{"formula": "K2B2Se7", "sg": "C2/c", "xc": "r2SCAN+rVV10", "average on-site IFC (K) [N/m]": 27, "average on-site IFC (B) [N/m]": 223, "average on-site IFC (Se) [N/m]": 148}